With r2SCAN+U, we obtain for monoclinic MgNiO(SO4) (C2/c) a magnetic moment of 0.00 μB per atom.

Calculations on CsEuI3 (Pnma) with DFT (PBE) yield a magnetic moment of 1.40 μB per atom.

Calculations on tetragonal BaC2 (I4/mmm) with r2SCAN meta-GGA yield a magnetic moment of 0.00 μB per atom.

With r2SCAN+rVV10, we obtain for trigonal Hf4C3Cl2 (P-3m1) a magnetic moment of 0.00 μB per atom.

Calculations on orthorhombic GaIrI6 (F222) with r2SCAN+D4 yield a magnetic moment of 0.00 μB per atom.

Calculations on rhombohedral CePtN (R-3m) with r2SCAN meta-GGA yield a magnetic moment of 0.00 μB per atom.

With DFT (PBEsol), we obtain for rhombohedral Ti3O (R-3m) a magnetic moment of 0.00 μB per atom.

With r2SCAN meta-GGA, we obtain for tetragonal Ba2CdPtO4 (P4/mmm) a magnetic moment of 0.00 μB per atom.

Calculations on monoclinic ZrIBr (P2_1/m) with PBE+D3 yield a magnetic moment of 0.00 μB per atom.

Calculations on rhombohedral Li2AlCrS4 (R-3m) with DFT (PBE) yield a magnetic moment of 0.00 μB per atom.

With r2SCAN+rVV10, we obtain for triclinic Hg2ReO4(OH) (P-1) a magnetic moment of 0.00 μB per atom.

With r2SCAN meta-GGA, we obtain for rhombohedral YFeO2 (R-3m) a magnetic moment of 0.00 μB per atom.

With DFT (PBE), we obtain for cubic Sr2HgOsO6 (Fm-3m) a magnetic moment of 0.20 μB per atom.

With r2SCAN meta-GGA, we obtain for monoclinic Li2BaPbO4 (C2/m) a magnetic moment of 0.00 μB per atom.

With DFT (PBE), we obtain for NbRhP (Pnma) a magnetic moment of 0.00 μB per atom.

With r2SCAN+U, we obtain for monoclinic K2LiNi3O8 (Pm) (remark: the magnetic order is undecided) a magnetic moment of 0.07 μB per atom.

With r2SCAN+rVV10, we obtain for monoclinic Be(BF4)F (C2) a magnetic moment of 0.00 μB per atom.

Calculations on trigonal LuYCBr2 (P3m1) with HSE06+D3 yield a magnetic moment of 0.00 μB per atom.

With r2SCAN+D4, we obtain for AsN3S20Cl4 (P1) a magnetic moment of 0.00 μB per atom.

Calculations on PbWO4 (Cmc21) with HSE06 hybrid DFT yield a magnetic moment of 0.00 μB per atom.

With r2SCAN meta-GGA, we obtain for monoclinic Li4SnS4 (C2/c) a magnetic moment of 0.00 μB per atom.

Calculations on rhombohedral CuCl3 (R-3) with r2SCAN+rVV10 yield a magnetic moment of 0.50 μB per atom.

With r2SCAN+rVV10, we obtain for triclinic Sr3OI4 (P-1) a magnetic moment of 0.00 μB per atom.

With r2SCAN meta-GGA, we obtain for BaSiF6 (R-3m) a magnetic moment of 0.00 μB per atom.